crystal  space group  system  theory  remark  result
Im3̄m Cr(110) on a P4̄m2 AlInP₂(100) [zincblende (110)] substrate  -  -  r²SCAN+rVV10 with HSE06 band edges  this method failed a lab check: a barrier's change between two metals on one substrate  n-SBH 0.54 eV; p-SBH 1.65 eV
Ni-Pt compound Ni₃Pt  I4/mmm  -  r2SCAN meta-GGA  -  elastic shear modulus 92.7 GPa; Young modulus 244 GPa; Poisson ratio 0.32; density 13 g/cm³; hydrostatic bulk modulus 223 GPa; universal anisotropy index A^U 0.52
Ta-Nb compound Ta₈Nb₂₁  I4/m  -  r2SCAN meta-GGA  -  cell volume per atom 18 Å^3/atom
LiB₂N₂H₁₁  P2₁/c  conduction electrons  r²SCAN + spin-orbit coupling  -  Seebeck coefficient (1e+18 cm⁻³ doping, 300 K) -625 uV/K; Seebeck coefficient (1e+19 cm⁻³ doping, 300 K) -428 uV/K; Seebeck coefficient (1e+20 cm⁻³ doping, 300 K) -239 uV/K; Seebeck coefficient (1e+21 cm⁻³ doping, 300 K) -77 uV/K
Ca-Au-Zn compound CaAu₆Zn₂  P6/mmm  -  r2SCAN meta-GGA  -  imaginary part of the dielectric constant due to interband transitions at 0.5 eV 48; imaginary part of the dielectric constant due to interband transitions at 0.75 eV 17; imaginary part of the dielectric constant due to interband transitions at 1 eV 14; imaginary part of the dielectric constant due to interband transitions at 1.25 eV 16; imaginary part of the dielectric constant due to interband transitions at 1.5 eV 15; imaginary part of the dielectric constant due to interband transitions at 2 eV 14
Sr-Au-Zn compound Sr₂Au₁₂Zn₅  R3̄m  -  r2SCAN meta-GGA  -  real relative permittivity (n² − k²) at 633 nm -17; imaginary part of the relative permittivity at 633 nm 9.9
barium manganese platinum oxide (Ba₂MnPtO₆)  P3̄m1  -  r²SCAN+U  -  cell volume per atom 14 Å^3/atom
manganese vanadium selenide (Mn₂VSe₄)  C2/m  at 600 K  r2SCAN meta-GGA  metallic, and in good metals electrons carry most of the heat; the lattice part leaves out scattering by electrons, so may be too high  phonon thermal conductivity along the a axis 1.2 W m⁻¹ K⁻¹; lattice thermal conductivity along the b axis 1.4 W m⁻¹ K⁻¹; phonon thermal conductivity parallel to c 1.0 W m⁻¹ K⁻¹